Crystal & Symmetry & Case & Functional & Remark & Magnetization M [Bohr magnetons per atom] \\
\hline
C6H18Cl2CoN18O4 & P1 & - & r²SCAN+rVV10 & - & 0.02 \\
PtCo$_{2}$SiGe & Amm2, orthorhombic & - & v2-sregTM & - & 0.00 \\
Sn$_{2}$InCo$_{3}$ & P$\bar{6}$m2, hexagonal & - & r²SCAN & - & 0.00 \\
CsCl-type MnRh & - & same cell size and shape as RhGa & r²SCAN+SOC & - & 2.06 \\
SrCaGe & Pnma & - & r²SCANh & - & 0.00 \\
InNi$_{2}$Sb$_{3}$ & P2$_{1}$/m, monoclinic & - & r²SCAN+rVV10 & - & 0.00 \\
Cu$_{3}$Ni$_{4}$Co & P2/m, monoclinic & (001)-plane biaxial strain: +2% & r²SCAN & - & 0.49 \\
double perovskite GdBa$_{2}$SbO$_{6}$ & - & - & r²SCAN & the magnetic order is undecided & 0.70 \\
AlMn$_{3}$ & I4/mmm, tetragonal & - & r²SCAN & - & 0.51 \\
AuP & Imma, orthorhombic & - & r²SCAN+rVV10 & - & 0.00 \\
CeNiB$_{2}$O$_{6}$ & R$\bar{3}$, rhombohedral & - & r²SCAN+U & - & 0.00 \\
Al$_{2}$MnMo$_{3}$C$_{2}$ & P3m1, trigonal & - & r²SCAN & - & 0.27 \\
SnHfRh$_{2}$ & P6$_{3}$/mmc, hexagonal & - & r²SCAN & - & 0.00 \\
Bi2Mg8O11 & P-1 & - & HSE & - & 0.00 \\
CoIrLaCa & Amm2, orthorhombic & - & GGA-PBEsol & - & 0.16 \\
Sn$_{7}$Al$_{16}$ZnO$_{32}$ & Pm, monoclinic & - & r²SCANh & - & 0.00 \\
Bi$_{4}$Zn$_{2}$Hf$_{8}$Cs & P4/mmm, tetragonal & - & r²SCAN+rVV10 & - & 0.00 \\
Ag$_{3}$Mg$_{9}$Sr & C2/m, monoclinic & - & r²SCAN & - & 0.00 \\
PaPdS$_{3}$ & P2$_{1}$/c, monoclinic & - & r²SCAN & - & 0.00 \\
MoZrBa$_{2}$O$_{6}$ & I4/mmm, tetragonal & - & r²SCAN+U & - & 0.00 \\
GaMn$_{2}$Sc$_{6}$ & Immm, orthorhombic & - & r²SCAN & - & 0.45 \\
V$_{2}$TaMgO$_{6}$ & P1, triclinic & - & r²SCAN+U & - & 0.00 \\
Rh$_{3}$Ni$_{2}$ & C2/m, monoclinic & - & r²SCAN & - & 0.68 \\
ZrMnF$_{6}$ & C2/m, monoclinic & - & r²SCAN+U+rVV10 & - & 0.62 \\